First-principles data

## Tm4HgS2 (thulium mercury sulfide) in Cmcm, orthorhombic
r2SCAN results
remark: 4f moments left out
total magnetic moment per formula unit: 0.00 μ_B

## Co5Al in P4/mmm
MS-B86bl results
total magnetic moment per formula unit: 7.75 μ_B

## Sc-Co-Sn compound ScCoSn4 in I4/mcm, tetragonal
r2SCAN results
total magnetic moment per formula unit: 0.00 μ_B

## Eu-Pt-Al-Ga compound Eu2Pt2Al5Ga in Amm2, orthorhombic
PBEsol results
remark: another spin order may be lower
total magnetic moment per formula unit: 13.73 μ_B

## Ag2F5 (silver fluoride) in P4/m, tetragonal
r2SCAN results
total magnetic moment per formula unit: 0.00 μ_B

## Mg4Co5Si3 (magnesium cobalt silicide) in Amm2, orthorhombic
r2SCAN results
total magnetic moment per formula unit: 2.75 μ_B

## MgCrO(PO4) in C2/c, monoclinic
r²SCAN+U results
total magnetic moment per formula unit: 0.00 μ_B

## Ba-Co-In-Ga compound BaCo2In6Ga3 in P6/mmm, hexagonal
PBEsol results
total magnetic moment per formula unit: 0.00 μ_B

## Li-Pt-In compound Li3Pt2In3 in P-4m2, tetragonal
r2SCAN results
total magnetic moment per formula unit: 0.00 μ_B

## LiCu2S2 (lithium copper sulfide) in P-3m1, trigonal
r2SCAN results
total magnetic moment per formula unit: 0.00 μ_B

## Ti2CoAl in R3m
HSE06 results
remark: another spin order may be lower
total magnetic moment per formula unit: 1.63 μ_B

## RbCu2ZrCl8 (rubidium copper zirconium chloride) in P-1, triclinic
r²SCAN+rVV10 results
total magnetic moment per formula unit: 0.00 μ_B

## LaRu3B2 (lanthanum ruthenium boride) in P6/mmm, hexagonal
r2SCAN results
total magnetic moment per formula unit: 0.00 μ_B

## SrGaSbO in P63mc, hexagonal
r²SCAN+rVV10 results
total magnetic moment per formula unit: 0.00 μ_B

## Rb4Au2Te (rubidium gold telluride) in I4/mmm, tetragonal
r2SCAN results
total magnetic moment per formula unit: 0.00 μ_B

## Cu5FeGa2Rh4O13 in P-6m2, hexagonal
r²SCAN+U results
remark: the magnetic order is undecided
total magnetic moment per formula unit: 0.00 μ_B

## Mo2MnS2Se4 in P3m1
r²SCAN+rVV10 results
remark: not the ground state
total magnetic moment per formula unit: 3.00 μ_B

## NbGaSi (niobium gallium silicide) in I41/amd, tetragonal
r²SCAN+D4 results
total magnetic moment per formula unit: 0.00 μ_B

## LaBi16Sc15O48 (lanthanum bismuth scandium oxide) in R3, rhombohedral
r²SCANh results
total magnetic moment per formula unit: 0.00 μ_B

## Sr2CoO2Cl2 in I4/mmm, tetragonal
r²SCAN+rVV10 results
total magnetic moment per formula unit: 0.00 μ_B

## Ti4SiC3 MAX phase
PBEsol results
total magnetic moment per formula unit: 0.00 μ_B

## TaWC2 (tantalum tungsten carbide) in R3m, rhombohedral
r2SCAN results
total magnetic moment per formula unit: 0.00 μ_B

## Dy3BiO3 (dysprosium bismuth oxide) in C2/m, monoclinic
r²SCAN+rVV10 results
remark: 4f moments left out
total magnetic moment per formula unit: 0.00 μ_B

## VO2 (vanadium oxide) in Imma, orthorhombic
AM05 results
remark: another spin order may be lower
total magnetic moment per formula unit: 0.95 μ_B

## GeAsTe in C2/m, monoclinic
rev-vdW-DF2 results
total magnetic moment per formula unit: 0.00 μ_B

## Rb2NaVOF5 in I4mm, tetragonal
r²SCAN+U results
remark: the magnetic order is undecided
total magnetic moment per formula unit: 1.0 μ_B

## Cs2Au2Sn in Fdd2
r2SCAN results
total magnetic moment per formula unit: 0.00 μ_B

## Ca3GdSbTe3 in Pm-3m
r2SCAN results
remark: the magnetic order is undecided
total magnetic moment per formula unit: 7.03 μ_B

## ZnInON in Pca21, orthorhombic
r2SCAN results
total magnetic moment per formula unit: 0.00 μ_B

## Rb2YPuSe4 (rubidium yttrium plutonium selenide) in P2/m, monoclinic
r²SCAN+rVV10 results
total magnetic moment per formula unit: 5.00 μ_B

## NiVTcO7 (nickel vanadium technetium oxide) in P213, cubic
r²SCAN+U+rVV10 results
total magnetic moment per formula unit: 0.00 μ_B

## NbTe2 (niobium telluride) in P63/mmc, hexagonal
r²SCAN+D4 results
remark: the magnetic order is undecided
total magnetic moment per formula unit: 0.00 μ_B